First-principles data

We ran r²SCAN on Ti3SbTe6 [R-3] and found that its conventional cell volume (hexagonal axes, 30 atoms) is 884.4 Å³.